Computed values

1. V4RhAu3 (I4/mmm): DFT (PBEsol) lowest zone-center optical phonon frequency (negative if imaginary) 64.67 cm-1
2. MnCd2S3 (P63mc), +3% equibiaxial strain in (11-20): DFT (PBEsol) (remark: not the ground state) lowest zone-center optical phonon frequency (negative if imaginary) 25.76 cm-1
3. CoCaAgH6 (F-43m): DFT-LDA lowest zone-center optical phonon frequency (negative if imaginary) -111.1 cm-1, relative permittivity ε_r (electronic contribution, averaged over directions) 6.527, zero-frequency electronic refractive index (directional average) 2.555, birefringence Δn (n_e − n_o) 0.000
4. ordered Hf0.5Ti0.5Se2 (P2/m), -2% equibiaxial strain in (100): rVV10 lowest zone-center optical phonon frequency (negative if imaginary) -79.43 cm-1